Computed values

monoclinic FeP2O6 in C2/c
functional: HSE06
high-frequency relative permittivity: 2.65
index of refraction (n): 1.63
double refraction: 0.017
electronic zero-frequency reflectivity R(0): 0.057
electronic dipole polarizability: 9.30 Å³ per formula unit

orthorhombic GeSi4C in Imm2, neutral C_Si (next to 1 Ge and 3 Si), 30-atom supercell, elemental reference states
functional: r2SCAN
energy of formation: 1.03 eV

double perovskite Ba2ScNbO6 in Fm-3m
functional: TPSSh
calculated energy gap: 3.76 eV

tetragonal NbScCa2O6 in P4/mmm
functional: r2SCAN
average volume per atom: 12.9 Å³ per atom

UHf3C4 in Pm-3m
functional: r2SCAN
average volume per atom: 13.2 Å³ per atom

cubic Sn3Ga2In in Pn-3m
functional: r2SCAN
Vzz(In): 0.00 ×10²¹ V/m²
Vzz(Ga): -0.08 ×10²¹ V/m²
asymmetry parameter of the electric field gradient at Ga: 0.00
Ga NQCC (absolute value): 0.329 MHz
position of the highest-frequency peak in the gallium NQR spectrum: 0.165 MHz

hexagonal MoW3Te2Se6 in P-6m2, T/K = 300
functional: r²SCAN+rVV10
κL: 29 W m-1 K-1
lattice contribution to thermal conductivity in the isotopically pure limit: 31 W m-1 K-1
lattice thermal conductivity at a grain size of 100 nm: 13 W m-1 K-1
lattice thermal diffusivity αL: 17 mm²/s
constant-volume volumetric heat capacity ρc_v: 1.77 MJ/(m³ K)
heat-capacity-weighted phonon–phonon linewidth in per cent of frequency: 0.27

P-3m1 CaCd2As2(0001) on P63/mmc WSe2(0001)
functional: r²SCAN+rVV10
work of separation: 0.41 J/m^2
minimum interfacial distance: 2.96 Å
interfacial dipole shift: 0.12 eV